First-principles data

Compound & Symmetry & Functional & Result \\
\hline
PtAl & #62 & PET-OMAD-S (machine-learned potential) & unit cell volume (Z = 4) 120.6 Å³; volume per atom 15.07 Å³ \\
C24H26Cd2N4O10 & #2 & r²SCAN+rVV10 & unit cell volume (66 atoms) 618.4 Å³ \\